PBEsol gives La<sub>2</sub>MgGeO<sub>6</sub> (C2/m) a static ε<sub>r</sub> of 24.8. r2SCAN predicts that Cu3NbSeS3 (R3m) has a m<sub>e</sub>* of 1.20 m₀.